DFT results

Within r²SCAN, Na2Pb(BO3)2 [R-3, #148] is found to have an electron density of states mass of 0.66 m_e, an effective density of conduction states at 300 K of 1.3e+19 per cm³, a distance to the next conduction band of 4.28 eV, a hole mass of 4.8 m_e, a hole density of states mass of 12 m_e and an effective density of valence states at 300 K of 1.1e+21 per cm³.
Within r2SCAN+rVV10, Fr2NaGdCl6 [Fm-3m] is found to have an electron density of states mass of 26 m_e, an effective density of conduction states at 300 K of 3.3e+21 per cm³, a distance to the next conduction band of its spin of 0.06 eV, a distance to the conduction bottom of the other spin of 1.01 eV, a hole mass of 2.6 m_e and a hole density of states mass of 9.6 m_e.
Within r2SCAN+rVV10, CrPoBr [P3m1] is found to have an electron density of states mass of 1.4 m_e, an effective density of conduction states at 300 K of 4.2e+19 per cm³, a distance to the next conduction band of its spin of 0.46 eV, a distance to the conduction bottom of the other spin of 1.29 eV, a hole mass of 0.63 m_e and a hole density of states mass of 1.0 m_e.
Sr3(BO3)2 [R-3c, #167] was studied in r²SCAN, where its electron density of states mass equals 0.49 m_e, its effective density of conduction states at 300 K equals 8.5e+18 per cm³, its distance to the next conduction band equals 1.06 eV, its hole mass equals 2.8 m_e, its hole density of states mass equals 5.7 m_e and its effective density of valence states at 300 K equals 3.4e+20 per cm³.
Within r²SCAN, Tl2AgBiF6 [C2/m, #12] is found to have an electron density of states mass of 2.6 m_e, an effective density of conduction states at 300 K of 1.1e+20 per cm³, a distance to the next conduction band of 0.62 eV, a hole mass of 1.2 m_e, a hole density of states mass of 1.4 m_e and an effective density of valence states at 300 K of 4.1e+19 per cm³.
Na2CdNiF6 [P2_1/c, #14] was studied in r2SCAN+U, where its electron density of states mass equals 0.54 m_e, its effective density of conduction states at 300 K equals 1e+19 per cm³, its distance to the next conduction band of its spin equals 0.85 eV, its hole mass equals 2.0 m_e, its hole density of states mass equals 3.5 m_e and its effective density of valence states at 300 K equals 1.6e+20 per cm³.
C24H20Cl2N4 [P-1] was studied in r2SCAN+rVV10, where its electron density of states mass equals 4.3 m_e, its effective density of conduction states at 300 K equals 2.3e+20 per cm³, its distance to the next conduction band equals 0.05 eV, its hole mass equals 2.3 m_e, its hole density of states mass equals 3.2 m_e and its effective density of valence states at 300 K equals 1.5e+20 per cm³.
Within r2SCAN+rVV10, CsPHSe3 [C2/m, #12] is found to have an electron density of states mass of 0.84 m_e, an effective density of conduction states at 300 K of 1.9e+19 per cm³, a distance to the next conduction band of 0.10 eV, a hole mass of 0.93 m_e, a hole density of states mass of 1.1 m_e and an effective density of valence states at 300 K of 2.7e+19 per cm³.
Cs3Ba2NpO6 [C2/m, #12] was studied in r²SCAN, where its electron density of states mass equals 3.6 m_e, its effective density of conduction states at 300 K equals 1.7e+20 per cm³, its distance to the next conduction band of its spin equals 0.01 eV, its distance to the conduction bottom of the other spin equals 0.06 eV, its hole mass equals 24 m_e and its hole density of states mass equals 10 m_e.
Within r²SCAN, Rb2Hg2TeO6 [C2/m, #12] is found to have an electron density of states mass of 0.40 m_e, an effective density of conduction states at 300 K of 6.2e+18 per cm³, a distance to the next conduction band of 3.22 eV, a hole mass of 3.4 m_e, a hole density of states mass of 6.1 m_e and an effective density of valence states at 300 K of 3.7e+20 per cm³.
Within r2SCAN+U, ZnGa2VO6 [C2/c, #15] is found to have an electron density of states mass of 4.5 m_e, an effective density of conduction states at 300 K of 2.4e+20 per cm³, a distance to the next conduction band of its spin of 0.09 eV, a distance to the conduction bottom of the other spin of 0.76 eV, a hole mass of 5.8 m_e and a hole density of states mass of 6.3 m_e.
Within r²SCAN, Bi2CuPtO6 [P2_1/c, #14] is found to have an electron density of states mass of 7.6 m_e, an effective density of conduction states at 300 K of 5.3e+20 per cm³, a distance to the next conduction band of its spin of 0.00 eV, a hole mass of 2.9 m_e, a hole density of states mass of 3.6 m_e and an effective density of valence states at 300 K of 1.7e+20 per cm³.
KTlCdSe2 [C2/m, #12] was studied in r2SCAN+rVV10, where its electron density of states mass equals 1.6 m_e, its effective density of conduction states at 300 K equals 4.9e+19 per cm³, its distance to the next conduction band equals 0.60 eV, its hole mass equals 0.65 m_e, its hole density of states mass equals 1.1 m_e and its effective density of valence states at 300 K equals 3e+19 per cm³.
LiCa2AtO6 [R-3] was studied in r²SCAN, where its electron density of states mass equals 0.99 m_e, its effective density of conduction states at 300 K equals 2.5e+19 per cm³, its distance to the next conduction band equals 4.20 eV, its hole mass equals 3.5 m_e, its hole density of states mass equals 11 m_e and its effective density of valence states at 300 K equals 9.2e+20 per cm³.
Within r²SCAN, LiNpMo2O8 [C2, #5] is found to have an electron density of states mass of 4.3 m_e, an effective density of conduction states at 300 K of 2.2e+20 per cm³, a distance to the next conduction band of its spin of 0.12 eV, a hole mass of 13 m_e, a hole density of states mass of 9.6 m_e and an effective density of valence states at 300 K of 7.5e+20 per cm³.
Within r²SCAN, TlNbF6 [Fm-3m, #225] is found to have an electron density of states mass of 38 m_e, an effective density of conduction states at 300 K of 6e+21 per cm³, a distance to the next conduction band of 0.00 eV, a hole mass of 1.2 m_e, a hole density of states mass of 2.8 m_e and an effective density of valence states at 300 K of 1.2e+20 per cm³.
Within r2SCAN+rVV10, BaOsCl6 [R-3m, #166] is found to have an electron density of states mass of 10 m_e, an effective density of conduction states at 300 K of 8e+20 per cm³, a distance to the next conduction band of its spin of 0.00 eV, a hole mass of 37 m_e, a hole density of states mass of 21 m_e and an effective density of valence states at 300 K of 2.5e+21 per cm³.
Within r²SCAN, AcP5 [P2_1/m, #11] is found to have an electron density of states mass of 0.58 m_e, an effective density of conduction states at 300 K of 1.1e+19 per cm³, a distance to the next conduction band of 0.81 eV, a hole mass of 0.72 m_e, a hole density of states mass of 0.98 m_e and an effective density of valence states at 300 K of 2.4e+19 per cm³.
Within r2SCAN+rVV10, Cs3LaAc2Te6 [C2/m, #12] is found to have an electron density of states mass of 1.3 m_e, an effective density of conduction states at 300 K of 3.6e+19 per cm³, a distance to the next conduction band of 0.23 eV, a hole mass of 0.93 m_e, a hole density of states mass of 1.6 m_e and an effective density of valence states at 300 K of 5.2e+19 per cm³.
C16H12N2 [P2_1/c, #14] was studied in r2SCAN+rVV10, where its electron density of states mass equals 7.5 m_e, its effective density of conduction states at 300 K equals 5.2e+20 per cm³, its distance to the next conduction band equals 0.00 eV, its hole mass equals 6.4 m_e, its hole density of states mass equals 8.2 m_e and its effective density of valence states at 300 K equals 5.8e+20 per cm³.
Within r2SCAN+rVV10, C7H5FO2 [P2_1/c, #14] is found to have an electron density of states mass of 4.3 m_e, an effective density of conduction states at 300 K of 2.2e+20 per cm³, a distance to the next conduction band of 0.00 eV, a hole mass of 5.0 m_e, a hole density of states mass of 11 m_e and an effective density of valence states at 300 K of 9.3e+20 per cm³.
Within r2SCAN+rVV10, K4SrBr6 [R-3c, #167] is found to have an electron density of states mass of 0.38 m_e, an effective density of conduction states at 300 K of 5.8e+18 per cm³, a distance to the next conduction band of 1.19 eV, a hole mass of 7.2 m_e, a hole density of states mass of 15 m_e and an effective density of valence states at 300 K of 1.4e+21 per cm³.
Within r2SCAN+U, Ag5Co2F12 [C2/m] is found to have an electron density of states mass of 23 m_e, an effective density of conduction states at 300 K of 2.9e+21 per cm³, a distance to the next conduction band of its spin of 0.00 eV, a hole mass of 4.5 m_e, a hole density of states mass of 5.5 m_e and an effective density of valence states at 300 K of 3.3e+20 per cm³.
Ca3Al2Si3O12 garnet was studied in r²SCAN, where its electron density of states mass equals 0.62 m_e, its effective density of conduction states at 300 K equals 1.2e+19 per cm³, its distance to the next conduction band equals 0.34 eV, its hole mass equals 6.9 m_e, its hole density of states mass equals 11 m_e and its effective density of valence states at 300 K equals 8.8e+20 per cm³.
Within r²SCAN, BaYCuO3 [Cmcm, #63] is found to have an electron density of states mass of 4.3 m_e, an effective density of conduction states at 300 K of 2.2e+20 per cm³, a distance to the next conduction band of 0.16 eV, a hole mass of 3.7 m_e, a hole density of states mass of 8.1 m_e and an effective density of valence states at 300 K of 5.7e+20 per cm³.
Within r2SCAN+U+rVV10, Rb3Tl3MnCl8 [R-3m, #166] is found to have an electron density of states mass of 2.2 m_e, an effective density of conduction states at 300 K of 8e+19 per cm³, a distance to the next conduction band of its spin of 0.20 eV, a distance to the conduction bottom of the other spin of 0.03 eV, a hole mass of 12 m_e and a hole density of states mass of 9.4 m_e.
Tl2AgBr3Cl [Amm2, #38] was studied in r2SCAN+rVV10, where its electron density of states mass equals 5.5 m_e, its effective density of conduction states at 300 K equals 3.2e+20 per cm³, its distance to the next conduction band of its spin equals 2.93 eV, its hole mass equals 0.54 m_e, its hole density of states mass equals 0.52 m_e and its effective density of valence states at 300 K equals 9.5e+18 per cm³.
Within r2SCAN+rVV10, C2H6Cl4STe [P2_1/c, #14] is found to have an electron density of states mass of 1.5 m_e, an effective density of conduction states at 300 K of 4.7e+19 per cm³, a distance to the next conduction band of 0.06 eV, a hole mass of 5.7 m_e, a hole density of states mass of 7.0 m_e and an effective density of valence states at 300 K of 4.7e+20 per cm³.
Within r2SCAN+rVV10, hexagonal LaCl3 is found to have an electron density of states mass of 28 m_e, an effective density of conduction states at 300 K of 3.8e+21 per cm³, a distance to the next conduction band of 0.00 eV, a hole mass of 2.5 m_e, a hole density of states mass of 6.4 m_e and an effective density of valence states at 300 K of 4.1e+20 per cm³.
Bi3FeCr2O12 [C2/c] was studied in r2SCAN+U, where its electron density of states mass equals 5.1 m_e, its effective density of conduction states at 300 K equals 2.9e+20 per cm³, its distance to the next conduction band of its spin equals 0.00 eV, its hole mass equals 3.8 m_e, its hole density of states mass equals 5.1 m_e and its effective density of valence states at 300 K equals 2.9e+20 per cm³.
Within r²SCAN, La4Ti3O12 [P-1, #2] is found to have an electron density of states mass of 7.7 m_e, an effective density of conduction states at 300 K of 5.4e+20 per cm³, a distance to the next conduction band of 0.03 eV, a hole mass of 8.0 m_e, a hole density of states mass of 8.6 m_e and an effective density of valence states at 300 K of 6.4e+20 per cm³.
CsK4Cl5 [Immm, #71] was studied in r2SCAN+rVV10, where its electron density of states mass equals 0.45 m_e, its effective density of conduction states at 300 K equals 7.5e+18 per cm³, its distance to the next conduction band equals 0.82 eV, its hole mass equals 1.3 m_e, its hole density of states mass equals 5.5 m_e and its effective density of valence states at 300 K equals 3.2e+20 per cm³.